Simulation summary

Crystal	Space group	Method	Result	expt.
CoMoTeO₆	P2₁2₁2	r²SCAN+U+rVV10	G 35.6 GPa; E 91.6 GPa; ν 0.29; mass density 5.44 g cm⁻³; modulus of hydrostatic compression 64.2 GPa; universal elastic anisotropy index 1.3	-
SrBiO₂Cl	Cmcm	r²SCAN	G 18.2 GPa; E 48.2 GPa; ν 0.32; mass density 6.03 g cm⁻³; modulus of hydrostatic compression 41.7 GPa; universal elastic anisotropy index 4.9	-
LaF3	P63/m	r²SCAN	G 22 GPa; E 59 GPa	LaF3 (P-3c1): shear modulus = 46 GPa, Young's modulus = 120 GPa
BaNiAgP	P4/nmm	r²SCAN	G 21.0 GPa; E 55.6 GPa; ν 0.32; mass density 6.27 g cm⁻³; modulus of hydrostatic compression 52.2 GPa; universal elastic anisotropy index 2.4	-
Cd₄Te₃Se	R3m	r²SCAN+rVV10	G 13.7 GPa; E 37.3 GPa; ν 0.36; mass density 5.74 g cm⁻³; modulus of hydrostatic compression 44.8 GPa; universal elastic anisotropy index 1.1	-
La2PdAuGe2	P-6m2	r²SCAN	G 36.7 GPa; E 96.8 GPa; ν 0.32; mass density 8.49 g cm⁻³; modulus of hydrostatic compression 86.7 GPa; universal elastic anisotropy index 0.22	-
NdPS₄	I4₁/acd	r²SCAN	G 21.2 GPa; E 54.0 GPa; ν 0.28; mass density 3.45 g cm⁻³; modulus of hydrostatic compression 39.8 GPa; universal elastic anisotropy index 0.17	-
Y₂SbAs	P6₃/mmc	r²SCAN+rVV10	G 48.1 GPa; E 119 GPa; ν 0.23; mass density 5.71 g cm⁻³; modulus of hydrostatic compression 73.7 GPa; universal elastic anisotropy index 0.29	-
Sc₂B₂Bi	P-6m2	r²SCAN	G 74 GPa; E 182 GPa	-
YPt8P2	C2/m	r²SCAN	G 53.8 GPa; E 148 GPa; ν 0.37; mass density 15.9 g cm⁻³; modulus of hydrostatic compression 197 GPa; universal elastic anisotropy index 0.30	-
CaNi₂SiP	I4mm	r²SCAN	G 72.6 GPa; E 182 GPa; ν 0.25; mass density 4.94 g cm⁻³; modulus of hydrostatic compression 122 GPa; universal elastic anisotropy index 0.28	-
Zr₅Ge₃Si	P6₃/mcm	r²SCAN	G 88.2 GPa; E 216 GPa; ν 0.22; mass density 6.86 g cm⁻³; modulus of hydrostatic compression 130 GPa; universal elastic anisotropy index 0.01	-
Rh3Cu	C2/m	r²SCAN	G 119 GPa; E 308 GPa; ν 0.29; mass density 11.6 g cm⁻³; modulus of hydrostatic compression 247 GPa; universal elastic anisotropy index 0.53	-
CuIn₂PSe₂	I-4m2	r²SCAN+rVV10	G 26.0 GPa; E 69.1 GPa; ν 0.33; mass density 5.41 g cm⁻³; modulus of hydrostatic compression 66.5 GPa; universal elastic anisotropy index 0.89	-
SrSe₃	P4/n	r²SCAN+rVV10	G 25 GPa; E 62 GPa	-
SrMg11Al	C2/m	r²SCAN	G 27.2 GPa; E 65.9 GPa; ν 0.21; mass density 2.03 g cm⁻³; modulus of hydrostatic compression 38.1 GPa; universal elastic anisotropy index 0.17	-